crystal, space group, theory, result
SrGdFe4C4 (strontium gadolinium iron carbide), P4/mmm, r²SCAN, magnetic moment per atom 0.68 μB per atom
NaCo2F5, Cmcm, r²SCAN+U, average volume of sodium atoms by Bader partitioning 8.9 Å^3; average volume of cobalt atoms by Bader partitioning 9.7 Å^3; average volume of fluorine atoms by Bader partitioning 14.7 Å^3
intermetallic Y12Ni6Bi, Im-3, r²SCAN, ⟨q_Bader⟩(Ni) -1.92 e; ⟨q_Bader⟩(Bi) -2.06 e
K2NiAs2 (potassium nickel arsenide), Cmcm, HSE06, calculated minimum direct energy gap 1.40 eV; calculated E_g^SOC 1.40 eV